formula; space group; theory; result
AlIn3N4; Cm, #8; PET-MAD-S 1.6 (machine-learned potential); "unit cell volume 226.2 Å³; number of formula units Z 2"
Cr2MoO9; Cmmm; DFT (PBE); "unit cell volume 328.7 Å³; number of atoms in the cell 24; volume per atom 13.70 Å³"
Bi4PO4Cl; C2/m, #12; MACE-MPA-0 (machine-learned potential); unit cell volume (Z = 2) 404.8 Å³
Au2In4Bi; I4mm, #107; PET-OMAD-S (machine-learned potential); "unit cell volume 325.6 Å³; number of formula units Z 2; volume per atom 23.25 Å³"
NaZnAs; P63/mmc, #194; hybrid DFT (HSE06); "unit cell volume 132.3 Å³; number of atoms in the cell 6; volume per atom 22.05 Å³"
In2SeBr4; I4/mmm, #139; rev-vdW-DF2; unit cell volume (Z = 2) 483.6 Å³
LaMg2P2; P-3m1, #164; DFT (r2SCAN); unit cell volume (5 atoms) 111.7 Å³
HfZr3Au2; P4mm; DFT (r2SCAN); "unit cell volume (6 atoms) 125.6 Å³; volume per atom 20.94 Å³"
rutile-type MnF2; -; vdW-DF2; unit cell volume (6 atoms) 83.22 Å³
monoclinic Bi3FeMo2O12; -; r²SCAN+U; unit cell volume (72 atoms) 995.8 Å³
TaSe4; P4/mcc, #124; DFT (r2SCAN); unit cell volume (Z = 2) 228.6 Å³
CsCl-type AlY; -; DFT (r2SCAN); unit cell volume (Z = 1) 46.73 Å³